crystal, space group, theory, remark, result
cubic KAg₃ZrSe₄, P4̄3m, PBEsol, -, volume of the unit cell 260.9 Å³; number of formula units Z 1
orthorhombic Be₄BCl₃F₈, Amm2, r2SCAN, -, cell volume V (32 atoms) 537.3 Å³
alpha-ZrNCl, Pmmn, r2SCAN+rVV10, -, volume of the conventional unit cell 117.9 Å³; number of formula units Z 2; volume per atom 19.65 Å³
LaSb, P4/mmm, HSE06, doubtful: it relaxed to a cell whose proportions differ from the given one's by over 8%, unit cell volume (2 atoms) 60.22 Å³; volume per atom 30.11 Å³
cubic Sc₃NbPd₁₂, Im3̄m, r2SCAN, -, cell volume V 497.3 Å³; number of atoms in the cell 32
rhombohedral NaKCl₂, R3̄m, PBEsol, -, unit cell volume (hexagonal axes) 311.3 Å³; number of formula units Z 3
hexagonal CaMgN₂, P6₃/mmc, r2SCAN, -, cell volume V (Z = 2) 97.28 Å³
HoMn2FeB2, P6/mmm, r2SCAN, -, cell volume V 214.7 Å³; number of formula units Z 3; volume per atom 11.93 Å³
monoclinic K₂N₂F, C2/m, PBEsol, doubtful: two programs disagree under PBEsol, volume of the conventional unit cell (Z = 2) 181.0 Å³
BaCa2F6, P-3m1, PET-OMAD-S+D3(BJ) (machine-learned potential), -, unit cell volume 269.7 Å³; number of atoms in the cell 18
orthorhombic Rb₂PbSe₂, Ibam, PET-OMAD-S (machine-learned potential), -, unit-cell volume (20 atoms) 776.7 Å³; volume per atom 38.84 Å³
Y3AgZn2, P4/mmm, r2SCAN+D3(BJ), -, unit cell volume 135.2 Å³; number of atoms in the cell 6